Computed values

compound & space group & method & result \\
\hline
Th$_{2}$(CN$_{2}$)N$_{2}$ & No. 164 & r²SCAN & volume of the unit cell (7 atoms) 114.9 Å³; volume per atom 16.41 Å³ \\
ScHf$_{4}$Zn$_{5}$ & No. 123 & r²SCAN & volume of the unit cell (Z = 1) 177.7 Å³ \\
TaNbPd & No. 129 & r²SCAN & volume of the unit cell (6 atoms) 101.5 Å³ \\
Fe$_{2}$Te$_{4}$O$_{11}$ & No. 14 & r²SCAN+U & volume of the unit cell 984.0 Å³; number of atoms in the cell 68 \\
MoRh4 & I4/mmm & GGA-PBEsol & volume of the unit cell (Z = 2) 138.4 Å³; volume per atom 13.84 Å³ \\
MgW$_{2}$O$_{6}$ & No. 162 & PET-OMAD-S (machine-learned potential) & volume of the unit cell (9 atoms) 100.5 Å³ \\
SiGe & No. 194 & DFT-LDA & volume of the unit cell 69.49 Å³; number of formula units Z 2 \\
Hf$_{2}$TcPd & No. 225 & r²SCAN+rVV10 & volume of the unit cell 277.8 Å³; number of formula units Z 4; volume per atom 17.36 Å³ \\
Ti3WC4 & P63mc & r²SCAN & volume of the unit cell (Z = 10) 808.8 Å³; volume per atom 10.11 Å³ \\
Ti$_{2}$RhPtCu$_{2}$Al$_{2}$ & No. 115 & r²SCAN+SOC & volume of the unit cell (8 atoms) 112.3 Å³ \\
AcAuHg & No. 187 & GGA-PBE & volume of the unit cell (3 atoms) 83.64 Å³ \\
PbSnSe2 & R-3m & PET-OMat-S (machine-learned potential) & volume of the unit cell (hexagonal axes) 346.7 Å³; number of formula units Z 3 \\
Pt$_{3}$SeS$_{5}$ & No. 146 & r²SCAN+D3(BJ) & volume of the unit cell (hexagonal axes) 513.1 Å³; number of atoms in the cell 27 \\
In$_{2}$GaAs$_{2}$Sb & No. 1 & r²SCAN & volume of the unit cell 171.3 Å³; number of formula units Z 1 \\
Sc$_{3}$ZnAlIn & No. 139 & r²SCAN & volume of the unit cell 480.5 Å³; number of atoms in the cell 24 \\
full-Heusler Ni$_{2}$ZrSn & - & HSE06+D3 & volume of the unit cell (16 atoms) 233.6 Å³; volume per atom 14.60 Å³ \\
InGaPAs & No. 156 & GGA-PBEsol & volume of the unit cell (4 atoms) 96.11 Å³; volume per atom 24.03 Å³ \\
BeAgAuSiS4 & I-4 & PET-OMat-S (machine-learned potential) & volume of the unit cell (16 atoms) 308.6 Å³ \\
Fr$_{2}$CdH$_{4}$ & No. 139 & r²SCAN & volume of the unit cell 300.6 Å³; number of formula units Z 2 \\
C$_{10}$H$_{12}$N$_{2}$O$_{4}$ & No. 2 & r²SCAN+D3(BJ)-ATM & volume of the unit cell 242.3 Å³; number of atoms in the cell 28; volume per atom 8.652 Å³ \\
ScGe$_{2}$NbO$_{8}$ & No. 119 & GGA-PBEsol & volume of the unit cell 268.2 Å³; number of formula units Z 2 \\
TiW$_{2}$ & No. 164 & r²SCAN & volume of the unit cell 47.75 Å³; number of atoms in the cell 3; volume per atom 15.92 Å³ \\
CaN$_{6}$ & No. 11 & GGA-PBEsol & volume of the unit cell (14 atoms) 180.4 Å³ \\
AgPN$_{2}$ & No. 122 & GAM & volume of the unit cell 183.9 Å³; number of formula units Z 4 \\